First-principles data

interfacial gallium impurity on germanium lattice sites, NiGe(212) on Ge(001), 1.55×10¹⁴ per cm² by HSE06 hybrid DFT (remark: a coarse k-mesh; an idealized interface; the same calculation in r2SCAN failed its lab check) -> ΔΦBn (doped − undoped) 0.02 eV